First-principles data

| crystal | space group | theory | remark | result |
|---|---|---|---|---|
| TaLaPb2O6 | P4/mmm, No. 123 | DFT-r2SCAN | - | volume of the conventional unit cell 162.0 Å³; number of formula units Z 1 |
| Bi4O4TeS | Cmmm, No. 65 | OFR2 | - | volume of the conventional unit cell (20 atoms) 375.5 Å³ |
| Si | - | DFT-r2SCAN | - | volume of the conventional unit cell (8 atoms) 161.8 Å³ |
| CoSr3N3 | P6_3/m, No. 176 | DFT-r2SCAN | - | volume of the conventional unit cell 264.7 Å³; number of atoms in the cell 14 |
| Zr2SrBaO6 | I4mm, No. 107 | rigid-ion Morse (force field) | doubtful | volume of the conventional unit cell 291.7 Å³; number of atoms in the cell 20 |
| VNbC2 | R-3m, No. 166 | WC | - | volume of the conventional unit cell (hexagonal axes) 120.0 Å³; number of formula units Z 3; volume per atom 9.996 Å³ |
| Al2NiBe2GeO8 | P2_1/m, No. 11 | r2SCAN+U | - | volume of the conventional unit cell (28 atoms) 239.4 Å³ |
| KAgO2 | C2/c | DFT-r2SCAN | - | volume of the conventional unit cell 314.9 Å³; number of atoms in the cell 16 |
| Cs2MnPtI6 | P-3m1 | PET-OMat-S (machine-learned potential) | - | volume of the conventional unit cell (10 atoms) 413.8 Å³ |
| MoSTe | P3m1, No. 156 | rev-vdW-DF2 | - | volume of the conventional unit cell (9 atoms) 193.0 Å³ |
| 4H-RuBaO3 | - | DFT-PBEsol | - | volume of the conventional unit cell (20 atoms) 265.0 Å³ |
| ZnMoO2 | R-3m | r2SCAN+U | - | volume of the conventional unit cell (hexagonal axes, 12 atoms) 161.4 Å³ |